First-principles data

formula  space group  system  theory  remark  result
tetragonal Co-Ni-Ru compound Co2NiRu5  I4/mmm  -  r2SCAN+rVV10  -  ΔH_f 0.22 eV/atom
YScO3  Ibca  -  DD-RSH-CAM with spin-orbit coupling  -  offset of the lowest direct gap above the band gap calculated with DD-RSH-CAM 0.02 eV
rhombohedral calcium bismuth selenide CaBi2Se4  R-3m  temp. 600 K  r2SCAN+rVV10  -  lattice thermal conductivity κ_L 1.2 W m⁻¹ K⁻¹; κ_L (isotopically pure) 1.2 W m⁻¹ K⁻¹; phonon thermal conductivity κ_ph in grains of size 100 nm 0.99 W m⁻¹ K⁻¹; lattice contribution to the thermal diffusivity 0.84 mm²/s; C_V 1.45 MJ/(m³ K); heat-capacity-weighted phonon–phonon linewidth in per cent of frequency 5.3
triclinic indium zinc gallium phosphide In3Zn2Ga10P15  P1  dopants far apart  r2SCAN  doubtful  E_int of the pair (< 0 for attraction) 0.026 eV
trigonal potassium sodium chloride KNa2Cl3  P-3m1  -  r2SCAN  -  energy above the convex hull 17 meV per atom; E_coh per atom 3.28 eV/atom; mass density 2.13 g/cm^3
tetragonal Sr4OSe3  P4/mmm  -  r2SCAN  -  lowest q = 0 optical phonon frequency ν_opt (minus sign if imaginary) -133.8 cm⁻¹; mean electronic dielectric constant ε_∞ 4.522; orientationally averaged refractive index in the long-wavelength limit 2.127; n_e − n_o -0.013
monoclinic C14H14N8NiO2  P21/c  -  r2SCAN+rVV10  -  b-axis hole mass m_h,b 2.1 m₀; hole mass parallel to the c-axis 2.3 m₀
monoclinic sodium manganese titanium sulfide Na2MnTiS4  P2/m  -  r2SCAN  -  single-axis rms displacement u_rms (Na, 0 K) 0.069 Å; single-axis rms displacement u_rms (Mn, 0 K) 0.050 Å; single-axis rms displacement u_rms (Ti, 0 K) 0.051 Å; single-axis rms displacement u_rms (S, 0 K) 0.052 Å
C7H8MnN4O3  P-1  -  HSE06  -  calculated smallest valence-to-conduction band separation at the same k-point 3.30 eV
cubic Hf-Mo-Zn compound HfMoZn4  F-43m  -  r2SCAN  -  Bader volume averaged over Hf sites 14.4 Å^3; Bader volume averaged over Mo sites 19.2 Å^3; Bader volume averaged over Zn sites 13.7 Å^3
orthorhombic thallous fluoride (001)  Pbcm  terminated by TlF over TlF  r2SCAN+rVV10  -  surface formation energy 0.29 J m-2
orthorhombic Zr-Ni-Cu compound Zr4NiCu  Cmmm  -  MACE-MPA-0 (machine-learned potential)  -  Voigt–Reuss–Hill shear modulus 41.69 GPa; E_VRH 111.7 GPa; Poisson's ratio from the Hill-averaged bulk and shear moduli 0.339; longitudinal sound speed in the polycrystalline material 4.932 km s⁻¹; aggregate shear-wave velocity V_S 2.433 km s⁻¹; Debye temperature Θ_D from the average sound velocity 304.0 K
triclinic C32H16CuF12N8Sb2  P-1  -  r2SCAN+rVV10  -  modulus of the antimony nuclear quadrupole coupling e²Qq/h 13.0 MHz; frequency of the uppermost Sb NQR line 3.50 MHz
KTlPb2Cl6  R3  -  r2SCAN+rVV10 shifted to the HSE06 gap  -  direct absorption onset at α = 1 μm⁻¹ 4.21 eV; calculated absorption onset relative to the band gap 0.08 eV; direct absorption onset at α = 10 μm⁻¹ 4.40 eV; α at 589 nm (direct transitions only) 0.00 per μm; photovoltaic efficiency limit of a 0.5 μm film from direct optical transitions 0.0 %
orthorhombic Ca9B2C4Cl8  Cmcm  -  r2SCAN  -  m*_DOS (electrons) 0.84 m₀; effective DOS N_c (T = 300 K) 1.9e+19 per cm³; CB1–CB2 separation 0.20 eV; hole effective mass m_h* 7.5 m₀; density-of-states mass m_d* for holes 8.4 m₀; VB effective density of states at 300 K 6.1e+20 per cm³
cubic calcium cadmium oxide Ca3CdO4  Pm-3m  -  r2SCAN  -  volume 13.6 Å3/atom